First-principles data

V4GeC2 (R-3m) by r2SCAN meta-GGA => unscreened plasma energy of free electrons 3.43 eV, least unscreened plasma energy over polarisations 3.03 eV, lowest plasmon 19.69 eV, plasmonic quality −ε1/ε2 at 633 nm 0.04, sunlight absorbed by an opaque piece 42 %, daylight through a 10 nm film 19 %
Ga2Au3Ba (Cmcm) by r2SCAN meta-GGA => interband ε2 (0.5 eV) 67, interband ε2 (0.75 eV) 41, interband ε2 (1 eV) 38, interband ε2 (1.25 eV) 31, interband ε2 (1.5 eV) 22, interband ε2 (2 eV) 19
spinel FeLu2S4 by r2SCAN meta-GGA => mean Bader basin volume (Lu) 13.5 Å³, mean Bader basin volume (Fe) 14.3 Å³, mean Bader basin volume (S) 29.0 Å³
Ba4CaCu3O9 (Pm-3n) by r2SCAN meta-GGA (remark: may be too low, without LO-TO splitting) => highest phonon frequency 767 cm-1
ThSi2-type YSi2 (I41/amd), Pd substituting for Si, 1 in 20 by r2SCAN meta-GGA => density of states within about 0.4 eV of the Fermi level 0.396 states/eV per atom
Zn3Ag2La (P6/mmm) by r2SCAN meta-GGA => superconducting gap 0.24 meV, gap spread 74 %, London penetration depth 49 nm, coherence length 360 nm, Sommerfeld coefficient with phonon enhancement 10 mJ/(K² mol of formula units), states of both spins at Fermi level 0.46 per eV per atom
AgPd14Rh (Amm2) by r2SCAN+SOC => magnetic anisotropy constant 0.12 MJ/m³, spin magnetisation 0.34 T
P-6m2 MoC(10-10) on Pbam PbZrO3(001) by r2SCAN+rVV10 => shortest distance across 1.37 Å, interface dipole 1.48 eV
In0.125Al0.3125Ga0.5625N/GaN, strained to GaN (10−10) by HSE06+SOC => electron barrier from the first layer into the second 0.010 eV, calculated first layer's gap 3.237 eV, calculated second layer's gap 3.222 eV
L10 CrPt (P4/mmm) by r2SCAN+rVV10 => largest atomic moment 3.02 μB, magnetisation 0.00 T, size of the spin polarisation at Fermi level 0.00 %, lead of parallel spins over the best other order -444 meV per magnetic atom; vs measured: CrPt (CuAuI type, P4/mmm): ordered moment = 2.24 μB (for Cr, 300 K, atomically ordered)
MnPt2Cu5 (Pbam) by r2SCAN meta-GGA => nearest neighbours (Cu–Cu) 2.59 Å, nearest neighbours (Pt–Cu) 2.60 Å, nearest neighbours (Mn–Pt) 2.63 Å
IrY2Si (Amm2), +1% uniaxial strain along [001] by HSE06 hybrid DFT => volume 22.0 Å³/atom
Ti2ZrPb3O9 (Cm), Al atom occupying a Zr lattice site, in the growth that favours it most by r2SCAN with HSE06 band edges (remark: further charges may be stable) => formation energy with Fermi level in mid gap 0.10 eV
BaCaO2 (Pnma), interstitial O by HSE06 hybrid DFT (remark: further charges may be stable) => transition level above valence band (0/-2) 2.10 eV, transition level below conduction band (0/-2) 2.17 eV
Al3YO6 (C2/c), free holes by r2SCAN+SOC => Seebeck coefficient at 600 K (doping 1e+18 per cm³) 741 μV/K, Seebeck coefficient at 600 K (doping 1e+19 per cm³) 543 μV/K, Seebeck coefficient at 600 K (doping 1e+20 per cm³) 345 μV/K, Seebeck coefficient at 600 K (doping 1e+21 per cm³) 152 μV/K
YBiO4 (P21/c), at 300 K by r2SCAN meta-GGA => frequency below which heat is carried (50%) 52 cm-1, frequency below which heat is carried (90%) 189 cm-1